Formula & Space group & Method & States at the Fermi level [per eV per atom] \\
\hline
Sr4Th3UN8 & No. 166 & r2SCAN meta-GGA & 0.32 \\
MgPt & P4/mmm & r2SCAN meta-GGA & 0.20 \\